DFT results

r2SCAN meta-GGA gives Rh12La2Sb7 in P-3 an average Bader volume of La of 21.1 Å^3, an average Bader volume of Rh of 18.4 Å^3 and an average Bader volume of Sb of 18.4 Å^3. r²SCAN+rVV10 predicts that FrNa2NbSe4 in I-42m has an average Bader volume of Fr of 42.6 Å^3, an average Bader volume of Na of 11.4 Å^3, an average Bader volume of Nb of 15.9 Å^3 and an average Bader volume of Se of 45.3 Å^3. r2SCAN meta-GGA gives Ni5Y in P6/mmm an average Bader volume of Y of 14.0 Å^3 and an average Bader volume of Ni of 13.1 Å^3. r²SCAN+rVV10 predicts that C17H18N2OS in P-1 has an average Bader volume of C of 9.9 Å^3, an average Bader volume of H of 6.4 Å^3, an average Bader volume of O of 17.5 Å^3, an average Bader volume of N of 13.6 Å^3 and an average Bader volume of S of 32.4 Å^3. r2SCAN meta-GGA gives TaZr5Ge4 in P4/m an average Bader volume of Zr of 16.1 Å^3, an average Bader volume of Ta of 21.1 Å^3 and an average Bader volume of Ge of 21.9 Å^3. r2SCAN meta-GGA gives NiPd6Pt in P4/mmm an average Bader volume of Ni of 11.1 Å^3, an average Bader volume of Pd of 14.7 Å^3 and an average Bader volume of Pt of 16.9 Å^3. r2SCAN meta-GGA gives SnAg4F10 in I4/m an average Bader volume of Ag of 16.4 Å^3, an average Bader volume of Sn of 9.4 Å^3 and an average Bader volume of F of 12.4 Å^3. r²SCAN+rVV10 gives CH5N5O6PbS in P-1 an average Bader volume of Pb of 23.6 Å^3, an average Bader volume of C of 6.7 Å^3, an average Bader volume of N of 10.1 Å^3, an average Bader volume of H of 2.9 Å^3, an average Bader volume of S of 30.3 Å^3 and an average Bader volume of O of 14.9 Å^3. r²SCAN+U predicts that Fe5Mn3Ca5Sr3O24 in P1 has an average Bader volume of Sr of 14.6 Å^3, an average Bader volume of Ca of 11.3 Å^3, an average Bader volume of Mn of 6.7 Å^3, an average Bader volume of Fe of 6.6 Å^3 and an average Bader volume of O of 11.8 Å^3. r2SCAN meta-GGA predicts that Rh2YSi4 in Pnma has an average Bader volume of Y of 13.8 Å^3, an average Bader volume of Rh of 19.1 Å^3 and an average Bader volume of Si of 14.1 Å^3. r²SCAN+rVV10 predicts that Na3Tl3AgCl8 in C2/m has an average Bader volume of Na of 9.1 Å^3, an average Bader volume of Tl of 31.1 Å^3, an average Bader volume of Ag of 16.9 Å^3 and an average Bader volume of Cl of 32.1 Å^3. r2SCAN meta-GGA gives Nb8HfB12 in Immm an average Bader volume of Hf of 10.9 Å^3, an average Bader volume of Nb of 12.6 Å^3 and an average Bader volume of B of 9.2 Å^3. r2SCAN meta-GGA predicts that AuPt3Sr2As4 in P-4m2 has an average Bader volume of Sr of 18.0 Å^3, an average Bader volume of Pt of 23.1 Å^3, an average Bader volume of Au of 22.2 Å^3 and an average Bader volume of As of 19.2 Å^3. r²SCAN+U+rVV10 gives FeC6O4Cl2·3H2O in C2/c an average Bader volume of Fe of 9.8 Å^3, an average Bader volume of H of 1.8 Å^3, an average Bader volume of C of 7.7 Å^3, an average Bader volume of O of 15.7 Å^3 and an average Bader volume of Cl of 26.3 Å^3. r²SCAN+rVV10 gives PrKS2 in R-3m an average Bader volume of K of 21.1 Å^3, an average Bader volume of Pr of 20.0 Å^3 and an average Bader volume of S of 35.3 Å^3. r2SCAN meta-GGA gives TlLu2CuS4 in Cmcm an average Bader volume of Tl of 27.3 Å^3, an average Bader volume of Lu of 13.9 Å^3, an average Bader volume of Cu of 12.7 Å^3 and an average Bader volume of S of 26.9 Å^3. r2SCAN meta-GGA gives InCo2Ta2Sb in I-42d an average Bader volume of Ta of 16.0 Å^3, an average Bader volume of Co of 15.2 Å^3, an average Bader volume of In of 19.3 Å^3 and an average Bader volume of Sb of 21.8 Å^3. r2SCAN meta-GGA gives Ti2Nb6Sn in C2/m an average Bader volume of Ti of 12.3 Å^3, an average Bader volume of Nb of 19.1 Å^3 and an average Bader volume of Sn of 24.3 Å^3. r2SCAN meta-GGA predicts that Sn6Mn6Dy in P6/mmm has an average Bader volume of Dy of 17.6 Å^3, an average Bader volume of Mn of 14.3 Å^3 and an average Bader volume of Sn of 24.5 Å^3. r²SCAN+rVV10 gives C13H12Cl2N4OS in P-1 an average Bader volume of C of 8.8 Å^3, an average Bader volume of H of 6.0 Å^3, an average Bader volume of O of 16.9 Å^3, an average Bader volume of N of 13.0 Å^3, an average Bader volume of S of 26.0 Å^3 and an average Bader volume of Cl of 29.6 Å^3. r²SCAN+rVV10 gives Hf3Ba2Se8 in C2/m an average Bader volume of Ba of 29.2 Å^3, an average Bader volume of Hf of 13.4 Å^3 and an average Bader volume of Se of 36.6 Å^3. r2SCAN meta-GGA predicts that Mo4GaLi2Rb3O16 in I-42d has an average Bader volume of Rb of 25.5 Å^3, an average Bader volume of Li of 3.0 Å^3, an average Bader volume of Ga of 8.8 Å^3, an average Bader volume of Mo of 11.0 Å^3 and an average Bader volume of O of 17.5 Å^3. r2SCAN meta-GGA gives B19 PtV in Pmma an average Bader volume of V of 9.7 Å^3 and an average Bader volume of Pt of 19.0 Å^3. r²SCAN+rVV10 gives Bi2SeS2 in R-3m an average Bader volume of Bi of 23.0 Å^3, an average Bader volume of Se of 29.6 Å^3 and an average Bader volume of S of 30.0 Å^3.